Computed values

With vdW-DF2, we obtain for Ti5Nb (space group #10) a unit cell volume (Z = 1) of 108.9 Å³. Calculations on CTeO5 (space group C2/c) with r²SCAN+rVV10 yield a unit cell volume (28 atoms) of 283.9 Å³ and a volume per atom of 10.14 Å³.